Calculated properties

We ran r2SCAN meta-GGA on Ir3Mg3Si8 [F-43m, #216] and found that its N(E_F) including spin-orbit coupling is 0.40 per eV per atom and its cohesive energy with SOC is 4.87 eV per atom.
We ran r2SCAN meta-GGA on IrO6Pb2Sr [P2_1/c, #14] and found that its N(E_F) including spin-orbit coupling is 0.15 per eV per atom.
When MgRhSn [F-43m, #216] is calculated with r2SCAN meta-GGA, the N(E_F) including spin-orbit coupling is 0.54 per eV per atom.
We ran r2SCAN meta-GGA on Au2CaGaMg [I-4m2, #119] and found that its N(E_F) including spin-orbit coupling is 0.47 per eV per atom.